Simulation summary

monoclinic BaSr2CaTe4 in No. 10 by r2SCAN+rVV10 (remark: without LO-TO splitting) => maximum zone-center phonon frequency (no LO-TO splitting) 170 cm^-1
tetragonal Ti4IrAu in No. 123 by MACE-MPA-0 (machine-learned potential) (remark: without LO-TO splitting) => maximum zone-center phonon frequency (no LO-TO splitting) 332 cm^-1
tetragonal Ta8Au in No. 139 by EAM (force field) (remark: without LO-TO splitting) => maximum zone-center phonon frequency (no LO-TO splitting) 155 cm^-1
tetragonal Ba4Mg3Cd in No. 123 by DFT-PBEsol (remark: without LO-TO splitting) => maximum zone-center phonon frequency (no LO-TO splitting) 157 cm^-1